DFT results

Calculations on an isolated Ge impurity in Ta2Mo2C3 [C2/m, No. 12] with r2SCAN yield a solution enthalpy ΔH_sol of germanium of 3.14 eV, a solution enthalpy ΔH_sol of Ge at the solid solubility limit of 3.53 eV and a misfit volume of Ge of 8.4 Å^3.